Simulation summary

Within r2SCAN + SOC, ZnBeTe2 in Pmn21, #31 is found to have a spin-orbit split-off energy of 0.87 eV, a valence-band spin splitting of 2 meV, a valence-band spin-splitting constant of 0.26 eV Å, a CB spin splitting of 0.00 meV and a linear spin-splitting coefficient of the conduction band of 0.08 eV Å.
Within r2SCAN + SOC, MgBeSn2As4 in I-4 is found to have a spin-orbit split-off energy of 0.31 eV, a valence-band spin splitting of 1 meV, a valence-band spin-splitting constant of 0.10 eV Å, a CB spin splitting of 0.00 meV and a linear spin-splitting coefficient of the conduction band of 0.12 eV Å.
Cd2GeTe4 in I-4 was studied in r2SCAN + SOC, where its spin-orbit split-off energy equals 0.79 eV, its valence-band spin splitting equals 0.00 meV, its valence-band spin-splitting constant equals 0.30 eV Å, its CB spin splitting equals 0.00 meV and its linear spin-splitting coefficient of the conduction band equals 0.23 eV Å.
Within r2SCAN + SOC, Ag2CdIBr3 in P1, #1 is found to have a spin-orbit split-off energy of 0.35 eV, a valence-band spin splitting of 16 meV, a valence-band spin-splitting constant of 0.24 eV Å, a CB spin splitting of 0.00 meV and a linear spin-splitting coefficient of the conduction band of 0.13 eV Å.
Mg4P6N12Te in I-43m, #217 was studied in r2SCAN + SOC, where its spin-orbit split-off energy equals 0.38 eV, its valence-band spin splitting equals 0.00 meV and its CB spin splitting equals 0.00 meV.
K4Na2Pd(HIO6)2·8H2O in P-1, #2 was studied in r2SCAN + SOC, where its spin-orbit split-off energy equals 0.31 eV, its valence-band spin splitting equals 0.00 meV, its valence-band spin-splitting constant equals 0.00 eV Å, its CB spin splitting equals 0.00 meV and its linear spin-splitting coefficient of the conduction band equals 0.00 eV Å.
Rb2LiYBr6 elpasolite in Fm-3m was studied in r2SCAN + SOC, where its spin-orbit split-off energy equals 0.27 eV, its valence-band spin splitting equals 0.00 meV, its valence-band spin-splitting constant equals 0.00 eV Å, its conduction-band split-off energy equals 0.061 eV and its CB spin splitting equals 0.00 meV.
Within r2SCAN + SOC, MgInGaTe4 in I-4, #82 is found to have a spin-orbit split-off energy of 0.80 eV, a valence-band spin splitting of 0.00 meV, a valence-band spin-splitting constant of 0.18 eV Å, a CB spin splitting of 0.00 meV and a linear spin-splitting coefficient of the conduction band of 0.14 eV Å.